With r2SCAN+rVV10 with HSE06 band edges, we obtain for a film of Ta2AlC(0001) on rhombohedral BaTiO3(11-20) (remark: this method failed a lab check: a barrier's change between two metals on one substrate) an n-SBH of 0.277 eV and a p-SBH of 3.39 eV.
Calculations on tetragonal Rb2AuBr5 (space group I4mm) with r2SCAN+rVV10 yield a principal EFG component V_zz at the Rb site of -0.75 ×10²¹ V/m², an asymmetry parameter of the electric field gradient at Rb of 1, an absolute value of the nuclear quadrupole coupling constant of rubidium of 2.43 MHz and a highest ν_NQR(Rb) of 1.40 MHz.
With r²SCAN, we obtain for monoclinic Sc2InGe (space group P21/m) a bare plasma frequency ω_pl of 3.29 eV, a r.m.s. Fermi speed of 3.63 ×10⁵ m/s, a λ × ρ_0 of 17.3 ×10⁻¹⁶ Ω m², an ω_p,min of 2.23 eV, a largest principal plasma frequency of 4.48 eV and a figure of merit ρλ along the optimal transport axis of 9.54 ×10⁻¹⁶ Ω m².
With r2SCAN+rVV10, we obtain for a film of FeSe2(101) on Ge(110) an interface separation energy of 1.34 J m-2 and a minimum atom–atom distance between film and substrate of 2.39 Å.
Calculations on monoclinic In5N2AsSb2 (space group Cm) with r2SCAN+SOC yield a density of states within about 0.2 eV of the Fermi energy of 0.107 states/eV per atom.
Calculations on tetragonal SrY2Ir2 (space group I4/mmm) with r²SCAN yield a position of the reflectivity dip of 460 nm and a reflectivity at the dip wavelength of 41 %.
With r2SCAN+rVV10, we obtain for triclinic C18H16N2O2S2 (space group P-1) a shortest C–H bond length of 1.08 Å, a shortest C–N bond length of 1.28 Å, a shortest C–O bond length of 1.36 Å, a shortest C–C distance of 1.38 Å and a shortest C–S bond length of 1.78 Å.
With r²SCAN, we obtain for Ni5Ir (space group Cmmm) a computed E_g^SOC of 0.00 eV.